* BiCuO2 in C2/m, (010) surface, ending in BiCuO2 over BiCuO2, from the bulk band edges: HSE06 surface electron affinity χ 3.30 eV
* Ca3 Mn1 Ni1 O6 in R3̄c, (022̄1) face, O (out of CaNiO₂) termination above O and Ca, from the bulk band edges: HSE06 surface electron affinity χ 2.05 eV
* Ga2 Mg2 S5, 2D form, two layers, turned 180°, S over S: LDA electron affinity χ 4.46 eV
* rhombohedral K₂LiAlF₆ in R3̄m, (011̄2) face, K termination above F, from the bulk band edges: r2SCAN surface electron affinity χ -1.17 eV
* La15GdO24 in C2, (001) surface, ending in LaO2 over O, from the bulk band edges: HSE06 surface electron affinity χ 0.15 eV
* Ag1 Bi1 F4 in P4/mmm, (001) face, half a layer of Ag termination above 2 F, from the bulk band edges: r2SCAN surface electron affinity χ 2.53 eV
* Ca1 La4 O13 Si3 in P6₃, (101̄0) face, O termination above O and SiO, from the bulk band edges: r2SCAN surface electron affinity χ 1.77 eV
* Cr1 F8 In2 Ti1 in P1̄, (1̄11) face, F termination above F and F, from the bulk band edges: r²SCAN+U+rVV10 surface electron affinity χ 3.61 eV
* La2 Mg1 O6 V1 in R3̄, (112̄0) face, O termination above O and O, from the bulk band edges: r²SCAN+U surface electron affinity χ 3.81 eV
* InGa4Sb5 in I-4, (100) surface, 19.6 Å film: HISS+SOC surface electron affinity χ 3.85 eV
* Hg1 Se1 Sn1 in P3m1, (112̄0) face, 10.3 Å film: HSE06 surface electron affinity χ 3.50 eV
* Cd2 Se3 Te1 Zn2 in C2, (111̄) face, Te termination above CdZn, from the bulk band edges: HSE06 surface electron affinity χ 4.31 eV
* Hg2 S3 Te1 Zn2 in P3m1, (112̄0) face, 10.1 Å film: LDA surface electron affinity χ 4.51 eV
* Bi1 Ge1 Sb1 Te4, 2D form, +2.4% biaxial strain in its plane: LDA (remark: doubtful) electron affinity χ 5.43 eV
* O5 Sc2 Zn2 in P3̄m1, (101̄0) face, 8.3 Å film: HISS surface electron affinity χ 3.10 eV
* BaCa4Cu2N4 in P4/ncc, (110) surface, ending in half a plane of Ba over CuN2, from the bulk band edges: HSE06 surface electron affinity χ 1.29 eV